We ran DFT (r2SCAN) on YAu2(SO4)4 (C2/m) and found that its ratio of bulk modulus to shear modulus is 1.67, its longitudinal sound velocity vL is 4.25 km s⁻¹, its sound velocity vT (shear mode) is 2.46 km s⁻¹, its average sound velocity is 2.73 km s⁻¹, its Debye temperature (ΘD) is 338 K and its κph,min is 0.88 W/m·K.

When triiron aluminide (111) on a Ge2As2Te5(0001) substrate is calculated with r2SCAN+rVV10, the shortest interatomic distance across the interface is 2.51 Å and the interfacial dipole shift is -0.531 eV.